## La3Ti2N5Cl2 (I4/mmm)
r²SCAN results
volume of the unit cell: 387.1 Å³
number of formula units Z: 2

## RuZn2Zr3 (P4/mmm)
r²SCAN results
volume of the unit cell (6 atoms): 107.9 Å³
volume per atom: 17.99 Å³

## cesium tetrafluoroaluminate (C2/c)
GGA-PBE results
volume of the unit cell: 546.2 Å³
number of formula units Z: 4

## GeO8W2 (P212121)
HSE results
volume of the unit cell: 640.2 Å³
number of formula units Z: 4
volume per atom: 14.55 Å³

## Al7Ca6Cu16 (Fm-3m)
r²SCAN results
volume of the unit cell: 1885 Å³
number of formula units Z: 4

## CIn4N2O (I-42m)
HSE12s results
volume of the unit cell (Z = 2): 251.3 Å³

## BiInLuRh2 (I4mm)
GGA-PBEsol results
volume of the unit cell (Z = 2): 225.4 Å³

## Hg2SeTe (P-4m2)
GGA-PBE results
volume of the unit cell: 134.7 Å³
number of formula units Z: 1